Calculations on alpha-V₂C with r2SCAN yield a ΔH_f of -0.6 eV atom⁻¹. When V2C (β, hexagonal, P63/mmc) is measured, the formation enthalpy is -147.4 kJ/mol (298 K). With r2SCAN+rVV10, we obtain for UMg₂Tl₂S₆ (space group C2/m, No. 12) a ΔH_f of -1.2 eV atom⁻¹. With r2SCAN, we obtain for TiW (space group P21/m) a ΔH_f of 0.0 eV atom⁻¹. Calculations on C₁₀H₁₂Br₁₀S₈ (space group P-1, No. 2) with r2SCAN+rVV10 yield a ΔH_f of 0.0 eV atom⁻¹. Calculations on TcPbO₃ (space group R-3c, No. 167) with r2SCAN yield a ΔH_f of -1.5 eV atom⁻¹. Calculations on TbLiO₂ (space group Pnma, No. 62) with r2SCAN yield a ΔH_f of -3.2 eV atom⁻¹. With r2SCAN, we obtain for HfC₂N₄ (space group Pn-3m, No. 224) a ΔH_f of -0.5 eV atom⁻¹. With HSE06, we obtain for LiNbRhTl (space group F-43m) a ΔH_f of -0.3 eV atom⁻¹. Calculations on Co₁₂Ti₂P₇ (space group P-6, No. 174) with r2SCAN yield a ΔH_f of -0.7 eV atom⁻¹. With PET-MAD-S 1.6+D3(BJ) (machine-learned potential), we obtain for Zn₂MgSrF₈ (space group Cmmm, No. 65) a ΔH_f of -3.3 eV atom⁻¹. With r2SCAN+D3(BJ), we obtain for W₄Te₃ (space group R-3m, No. 166) a ΔH_f of 0.7 eV atom⁻¹. Calculations on CuLa₂Si (space group Fm-3m, No. 225) with MACE-MPA-0 (machine-learned potential) yield a ΔH_f of -0.4 eV atom⁻¹. Calculations on Co2Ni2Cu (space group P-3m1) with r2SCAN yield a ΔH_f of 0.0 eV atom⁻¹. Calculations on Sc₇La₉O₂₄ (space group P-1, No. 2) with r2SCAN yield a ΔH_f of -3.8 eV atom⁻¹. Calculations on C10H6Al2F4N4 (space group C2/m) with r2SCAN+rVV10 (remark: doubtful: it includes the strain energy of another functional's geometry) yield a ΔH_f of -0.6 eV atom⁻¹. With r2SCAN, we obtain for Ir₃Lu₂Si₅ (space group Ibam, No. 72) a ΔH_f of -1.0 eV atom⁻¹. Calculations on Ca2Ga5Sn (space group Cmcm) with r2SCAN yield a ΔH_f of -0.4 eV atom⁻¹. Calculations on Ga₂ZnSe₄ (space group P-42m, No. 111) with r2SCAN yield a ΔH_f of -0.8 eV atom⁻¹. Calculations on AlTa₃ (space group Pm-3n, No. 223) with r2SCAN yield a ΔH_f of -0.2 eV atom⁻¹. Experiment gives AlTa3 (phase not stated) a formation enthalpy of -37.2 kJ/mol (298 K, Knudsen effusion mass spectrometry). Calculations on WTmO₄Cl (space group P-1, No. 2) with r2SCAN yield a ΔH_f of -2.9 eV atom⁻¹. With r2SCAN, we obtain for Mn5Ru3 (space group Cmmm) a ΔH_f of -0.1 eV atom⁻¹. With r2SCAN+rVV10, we obtain for CaSr₈P₆ (space group R-3, No. 148) a ΔH_f of -1.2 eV atom⁻¹. With HSE06, we obtain for Hf2Co (space group P-3m1) (remark: doubtful) a ΔH_f of 0.3 eV atom⁻¹. Calculations on Tl2InSn2Cl7 (space group Imm2) with r2SCAN+rVV10 yield a ΔH_f of -1.1 eV atom⁻¹. Calculations on ordered Mg₀.₁₂₅Zn₀.₈₇₅O (space group Cm, No. 8) with r2SCAN yield a ΔH_f of -1.8 eV atom⁻¹. With r2SCAN, we obtain for Ti₆CuN₄ (space group Cmcm, No. 63) a ΔH_f of -1.5 eV atom⁻¹. With PBEsol, we obtain for PbSrSO₆ (space group P312, No. 149) a ΔH_f of -1.4 eV atom⁻¹. Calculations on half-Heusler NiMnAs with r2SCAN yield a ΔH_f of -0.4 eV atom⁻¹. Calculations on ZnAl2GeAs4 (space group P-42m) with r2SCAN yield a ΔH_f of -0.4 eV atom⁻¹. With r2SCAN, we obtain for Au₅AgMg₂ (space group Pbam, No. 55) a ΔH_f of -0.4 eV atom⁻¹. With r2SCAN, we obtain for V₃MnNa₃S₈ (space group R-3m, No. 166) a ΔH_f of -1.2 eV atom⁻¹. With optB88-vdW, we obtain for CdI2-type MnI₂ a ΔH_f of -0.5 eV atom⁻¹. Experimentally, it has a formation enthalpy of -0.838 eV/atom (298 K).